PBEsol run on TaNb₃Se₈ (#10) finished: unit cell volume = 255.5 Å³, number of formula units Z = 1
PBEsol run on ordered Mg₀.₅Cd₀.₅Se₀.₅Te₀.₅ (#160) finished: volume of the conventional unit cell (hexagonal axes) = 363.5 Å³, number of atoms in the cell = 12
r²SCAN run on ScZr2B6 (P6/mmm) finished: cell volume V = 91.80 Å³, number of formula units Z = 1
PBEsol run on thortveitite (Sc2Si2O7) (C2/m) finished: unit-cell volume = 253.7 Å³, number of formula units Z = 2
SevenNet-0 (machine-learned potential) run on ordered In₀.₅Ga₀.₅P₀.₅Sb₀.₅ (#156) finished: unit cell volume (4 atoms) = 112.8 Å³, volume per atom = 28.19 Å³
r²SCAN run on Sc₂NiSi₆ (#65) finished: volume of the unit cell (18 atoms) = 279.2 Å³
rVV10 run on rhombohedral graphite (C) (R-3m) finished: conventional cell volume (hexagonal axes, 6 atoms) = 53.51 Å³, volume per atom = 8.919 Å³
r²SCAN run on Ta₂CSi (#166) finished: volume of the unit cell (hexagonal axes) = 168.4 Å³, number of formula units Z = 3
r²SCAN run on NaSnS₂ (#166) finished: cell volume V (hexagonal axes) = 263.8 Å³, number of atoms in the cell = 12, volume per atom = 21.98 Å³
PET-OMat-S (machine-learned potential) run on RuRhNiAl (F-43m) finished: unit-cell volume (Z = 4) = 209.6 Å³
MACE-MPA-0 (machine-learned potential) run on K₂LiInBr₂Cl₄ (#1) finished: unit cell volume (10 atoms) = 344.1 Å³, volume per atom = 34.41 Å³
MS-B86bl run on ZnGa₂SSe₃ (#1) finished: unit-cell volume = 168.8 Å³, number of atoms in the cell = 7
PET-OMat-S (machine-learned potential) run on Zn₂SiGeP₄ (#82) finished: unit cell volume = 318.2 Å³, number of formula units Z = 2
MACE-MPA-0 (machine-learned potential) run on BaTiO₃ (#87) finished: conventional cell volume (40 atoms) = 630.8 Å³
PBEsol run on Pb4SSe2Te (Pmm2) finished: cell volume V = 231.9 Å³, number of formula units Z = 1, volume per atom = 28.99 Å³
r²SCAN+rVV10 run on Fr3NbTeS3 (R3m) finished: unit-cell volume (hexagonal axes, 24 atoms) = 951.4 Å³
MACE-MPA-0 (machine-learned potential) run on Fe3InSn2 (P6/mmm) (remark: not the ground state) finished: cell volume = 108.5 Å³, number of formula units Z = 1, volume per atom = 18.09 Å³
r²SCAN run on ZrNbSn (#139) finished: volume of the conventional unit cell = 255.3 Å³, number of formula units Z = 4, volume per atom = 21.28 Å³
r²SCAN0 run on Mg₃Hg₃S₄Se₂ (#156) finished: volume of the conventional unit cell (12 atoms) = 301.2 Å³, volume per atom = 25.10 Å³
SevenNet-l3i5 (machine-learned potential) run on Sr3Ru2O7 (I4/mmm) finished: cell volume = 326.0 Å³, number of formula units Z = 2
r²SCAN run on Ti2CuIn (I4/mmm) finished: unit cell volume (Z = 4) = 266.1 Å³
r²SCAN run on RbPtIr2O6 (Cmmm) finished: volume of the unit cell = 246.6 Å³, number of formula units Z = 2
r²SCAN run on In2GaAl3Sb6 (P3m1) finished: volume of the conventional unit cell (12 atoms) = 374.4 Å³, volume per atom = 31.20 Å³
PBEsol run on Ga₃Al₃As₅P (#156) finished: unit cell volume = 272.3 Å³, number of atoms in the cell = 12, volume per atom = 22.70 Å³
r²SCAN+rVV10 run on Cs₆Sc₈O₁₅ (#12) finished: unit cell volume (Z = 2) = 961.6 Å³, volume per atom = 16.58 Å³
r²SCAN+D4 run on Ta₂O₃BrCl₃ (#12) finished: unit-cell volume = 828.4 Å³, number of atoms in the cell = 36
PET-MAD-S 1.6 (machine-learned potential) run on Pd (Cmcm) finished: volume of the conventional unit cell (8 atoms) = 119.5 Å³, volume per atom = 14.94 Å³
r²SCAN run on DyIrAl (Pnma) finished: cell volume = 227.3 Å³, number of formula units Z = 4
LDA run on RuO₂ (#136) finished: unit cell volume = 60.48 Å³, number of formula units Z = 2, volume per atom = 10.08 Å³
r²SCAN run on Re₂RuC (#187) finished: cell volume V (4 atoms) = 48.28 Å³, volume per atom = 12.07 Å³
r²SCAN+rVV10 run on PtTiF₇ (#5) finished: conventional cell volume (72 atoms) = 962.6 Å³
r²SCAN run on rock-salt MgSe (#225) finished: volume of the unit cell (Z = 4) = 163.1 Å³